Pt2Ge3 [Pnma] by HSE06 with spin-orbit coupling -> log10 of the conduction electrons per cm³ at 300 K by HSE06 21.67